compound  symmetry  system  functional  remark  result
MnAlTe  F-43m  -  HSE06  not the ground state  lowest zone-center optical phonon frequency (negative if imaginary) -108.8 cm-1
Al₂Te₅  Cmc2₁, no. 36  (001) biaxial strain, ε = +1%  rVV10  -  lowest zone-center optical phonon frequency (negative if imaginary) 18.91 cm-1
Mn5Pd  P4/mmm  -  PBEsol  doubtful  lowest zone-center optical phonon frequency (negative if imaginary) 99.27 cm-1
Cd2Sb2O7  Fd-3m  -  r2SCAN+D3(BJ)-ATM  -  lowest zone-center optical phonon frequency (negative if imaginary) 80.62 cm-1; average ε_∞ 4.204; n_∞ (orientational average) 2.050; birefringence n_∥ − n_⊥ relative to the optic axis 0.000
YNiMnZn  R3m, no. 160  -  HSE06  -  lowest zone-center optical phonon frequency (negative if imaginary) 93.24 cm-1
Fe₂Pt₃  I4/mmm, no. 139  -  MACE-MPA-0 (machine-learned potential)  -  lowest zone-center optical phonon frequency (negative if imaginary) 70.16 cm-1
Co6Zn3Si2Ge  Cmmm  -1% biaxial strain in the (001) plane  SevenNet-0 (machine-learned potential)  -  lowest zone-center optical phonon frequency (negative if imaginary) 90.03 cm-1
Cu₂CdSnS₂Te₂  Fmm2, no. 42  2 GPa  LDA  -  lowest zone-center optical phonon frequency (negative if imaginary) 39.00 cm-1
Al₄GaNAs₄  I4̄, no. 82  -  GFN1-xTB (tight binding)  -  lowest zone-center optical phonon frequency (negative if imaginary) 84.82 cm-1
EuSi₂  P6/mmm, no. 191  -  SevenNet-0 (machine-learned potential)  not the ground state  lowest zone-center optical phonon frequency (negative if imaginary) 54.83 cm-1
In₂PdNi  P4/mmm, no. 123  applied [001]–[100] shear of +6.75%  PET-OMat-S (machine-learned potential)  -  lowest zone-center optical phonon frequency (negative if imaginary) 46.69 cm-1
ordered K₀.₅Li₀.₅GaS₂  I4̄, no. 82  -  PBEsol  -  lowest zone-center optical phonon frequency (negative if imaginary) 81.71 cm-1; average ε_∞ 4.941; n_∞ (orientational average) 2.223; birefringence n_∥ − n_⊥ relative to the optic axis -0.060